Calculated properties

r²SCAN predicts that Zr3MoCo8 in No. 160 has a volume of 14 A^3/atom.